Computed values

r²SCAN+rVV10 gives the 57Fe Mössbauer resonance in monoclinic (NH4)2SrFe(CN)6·2H2O (C2/c) a Fe isomer shift relative to α-Fe of -0.20 mm/s, a Fe quadrupole splitting of -0.10 mm/s, a main component Vzz of the EFG tensor at Fe of -0.55 ×10²¹ V/m² and an asymmetry parameter of the electric field gradient at Fe of 0.70. r²SCAN gives the 57Fe Mössbauer resonance in rhombohedral CoFeLa6Mg2 (R3m) a Fe isomer shift relative to α-Fe of -0.37 mm/s, a Fe quadrupole splitting of -0.25 mm/s, a main component Vzz of the EFG tensor at Fe of -1.53 ×10²¹ V/m² and an asymmetry parameter of the electric field gradient at Fe of 0.01.